Formula; Symmetry; Method; Result
Lu3SnC; Pm-3m; DFT (LDA); "cell volume (5 atoms) 99.24 Å³; volume per atom 19.85 Å³"
HfNbO4; P2_1/c; SevenNet-l3i5 (machine-learned potential); "volume of the conventional unit cell 150.7 Å³; number of formula units Z 2"
Ru3Pd4; C2/m; DFT (r2SCAN); "cell volume V (Z = 2) 199.8 Å³; volume per atom 14.27 Å³"
pyrite-type platinum diarsenide; -; BLYP; "unit cell volume 238.6 Å³; number of formula units Z 4"
La8AgCu2; C2/m; DFT-PBEsol; "cell volume V 628.4 Å³; number of formula units Z 2"
MoNiSi2; Cm; DFT-PBEsol; "unit cell volume 101.2 Å³; number of atoms in the cell 8"
Ta3RuN; Cmcm; DFT (r2SCAN); "unit cell volume (20 atoms) 289.0 Å³; volume per atom 14.45 Å³"
CsTl(NO3)2; C2/c; DFT (r2SCAN); "conventional cell volume (40 atoms) 792.4 Å³; volume per atom 19.81 Å³"
cadmium monoxide; P6_3/mmc; PET-OMat-S (machine-learned potential); "volume of the conventional unit cell 64.30 Å³; number of atoms in the cell 4"
Y2B; R-3m; r²SCAN+rVV10; unit cell volume (hexagonal axes, Z = 3) 230.7 Å³
magnesium gallium oxide; Pnma; DFT-PBEsol; "volume of the conventional unit cell 266.5 Å³; number of atoms in the cell 28; volume per atom 9.518 Å³"
TaW; P4/nmm; DFT-PBE; volume of the conventional unit cell (4 atoms) 68.28 Å³